Calculated properties

Within r²SCAN, neodymium cobalt germanide (NdCoGe) [P4/nmm, tetragonal] (remark: 4f moments left out) is found to have a max. atomic moment of 1.50 μB, a Js of 0.00 T, a magnitude of the spin polarisation P at the Fermi energy of 0.00 % and a min(E_non-FM) − EFM of -32 meV per magnetic atom. Within r²SCAN, Sr2Au2Al [C2/m] is found to have a plasma frequency of 2.93 eV, an rms Fermi velocity ⟨v_F²⟩^(1/2) of 3.61 ×10⁵ m/s, a ρλ of 23.5 ×10⁻¹⁶ Ω m², a smallest intraband plasma frequency of 2.16 eV, an ωp,max of 3.52 eV and a ρλ product along the best axis of 17.5 ×10⁻¹⁶ Ω m². yttrium silver titanium oxide (YAg3Ti4O12) [Im-3, cubic] was studied in r²SCAN, where its Ag 4d orbital occupancy per atom equals 9.5, its DOS-weighted average of E − EF over occupied Ag 4d states equals -3.31 eV, its Y 4d orbital occupancy per atom equals 1.1, its DOS-weighted average of E − EF over occupied Y 4d states equals -4.06 eV, its Ti 3d orbital occupancy per atom equals 2.0 and its DOS-weighted average of E − EF over occupied Ti 3d states equals -4.66 eV. Within r²SCAN, the Fe-Co compound Fe3Co7 [C2/m, monoclinic] is found to have a shear modulus of 110 GPa and a Young's modulus of elasticity of 280 GPa. Interstitial W in ceria (CeO2) was studied in HSE06, where its zero-phonon line energy E_ZPL for capture of an electron by the defect with charge +5 equals 1.79 eV, its Franck–Condon shift for electron capture at charge +5 equals 0.66 eV, its ⟨ħω⟩ (e⁻ capture, initial q = +5) equals 56 meV, its classical nonradiative multiphonon (NMP) barrier for electron capture in charge state +5 equals 0.49 eV, its vertical emission energy for radiative electron capture by the +5 state equals 1.14 eV and its photoluminescence linewidth at room temperature for recombination of a conduction-band electron with the defect in charge state +5 equals 0.51 eV. Mg2Ti(CN2)N2 [C2/m, monoclinic] was studied in r2SCAN+rVV10, where its net magnetic moment μ equals 0.0 Bohr magnetons per atom. Within r²SCAN, SmPdAs [P63mc] is found to have a Sm 5d orbital occupancy per atom of 2.0, a DOS-weighted average of E − EF over occupied Sm 5d states of -3.36 eV, a Pd 4d orbital occupancy per atom of 9.3, a DOS-weighted average of E − EF over occupied Pd 4d states of -3.83 eV, an As 4s orbital occupancy per atom of 1.5 and a DOS-weighted average of E − EF over occupied As 4s states of -11.94 eV. Within PET-OMat-S (machine-learned potential), the Sr-Pt-Au compound Sr4PtAu [P4/mmm, tetragonal] is found to have a bulk modulus B0 of 31 GPa. Within r²SCAN, gadolinium ruthenium phosphide (GdRu2P2) [I4/mmm, tetragonal] is found to have an interband imaginary permittivity ε″ at 3 eV of 12 and an interband imaginary permittivity ε″ at 5 eV of 11. rubidium calcium plutonium chloride (RbCaPuCl6) [P-31c, trigonal] was studied in r2SCAN+rVV10 shifted to the HSE06 gap, where its n∞ equals 1.59, its electronic contribution to the dielectric constant equals 2.52, its real refractive index (589 nm) equals 1.60, its long-wavelength birefringence equals 0.022, its Δn at 589 nm equals 0.024 and its Abbe coefficient equals 55. calcium tin oxide (Ca6SnO8) [Fm-3m, cubic] was studied in r2SCAN shifted to the HSE06 gap, where its n∞ equals 1.79, its electronic contribution to the dielectric constant equals 3.22, its real refractive index (589 nm) equals 1.82, its Abbe coefficient equals 42, its E_onset (direct absorption, α = 1/μm) equals 4.94 eV and its theoretical blueshift of the absorption onset from the bandgap equals 0.03 eV. NaLiB2N2H10 [P-1, triclinic] was studied in r²SCAN, where its electronic contribution to the dielectric constant equals 2.37, its ε0 − ε∞ equals 2.22, its n equals 1.54, its birefringence δ equals 0.027, its optical reflectivity at photon energies below Eg equals 0.045 and its electronic polarisability equals 10.4 Å³ per formula unit. Within r2SCAN+U, manganese chromium ruthenium oxide (MnCr2RuO8) [Cmmm, orthorhombic] is found to have an elastic stiffness C11 of 522 GPa, an elastic stiffness C12 of 23.4 GPa, an elastic stiffness C13 of 156 GPa, an elastic stiffness C22 of 426 GPa, an elastic stiffness C23 of 158 GPa and an elastic stiffness C33 of 474 GPa. Within r²SCAN, FeCo3 [P4/mmm] is found to have a cell volume per atom of 11 A^3/atom. Within HSE06 + SOC, hole-type charge carriers in Ba2TeF2 [I4/mmm, tetragonal] is found to have a Seebeck coefficient S at T = 900 K and doping concentration 1e+18 cm⁻³ of 737 uV/K, a Seebeck coefficient S at T = 900 K and doping concentration 1e+19 cm⁻³ of 539 uV/K, a Seebeck coefficient S at T = 900 K and doping concentration 1e+20 cm⁻³ of 345 uV/K and a Seebeck coefficient S at T = 900 K and doping concentration 1e+21 cm⁻³ of 175 uV/K. Within r²SCAN, the La-Mg-Sn compound La3MgSn12 [P4/mmm, tetragonal] is found to have a N(EF) including spin-orbit coupling of 0.56 per eV per atom. Within r2SCAN+rVV10, Cs2Pu3S6 [C2/m] is found to have an average Bader charge of Cs of 0.82 e, an average Bader charge of Pu of 1.88 e and an average Bader charge of S of -1.21 e. Within r2SCAN+U, Mn2Sn3O8 [C2/m] (remark: without LO-TO splitting) is found to have a highest optical phonon frequency at Γ of 656 cm-1. Within r2SCAN+U, lithium nickel palladium fluoride (LiNiPdF6) [P4_2nm, tetragonal] is found to have a paramagnetic Curie temperature θp of -39 K. the Fe-Co-Cu compound Fe3Co3Cu4 [P3m1, trigonal] was studied in HSE06, where its net magnetic moment μ equals 1.5 Bohr magnetons per atom. W3O6(P2O7) [P2_1/m, monoclinic] was studied in HSE06, where its theoretical bandgap equals 0.0 eV. CaIn2PbBr6 [R3] was studied in PBEsol, where its cell volume per atom equals 36 A^3/atom. AuSeO4 [P-1, triclinic] was studied in r2SCAN+rVV10, where its in-plane effective electron mass m*e,∥ equals 2.5 m₀, its electron density-of-states effective mass equals 6.3 m₀, its effective density of states in the conduction band at room temperature equals 3.9e+20 per cm³, its ΔE to next CB equals 1.94 eV, its effective mass of holes equals 4.1 m₀ and its effective hole mass in the layer plane equals 3.4 m₀. Within r²SCAN, the (0001) facet of manganese platinum selenide (MnPt2Se6) [P-31m, trigonal] is found to have a surface energy γ of 0.0 J/m2.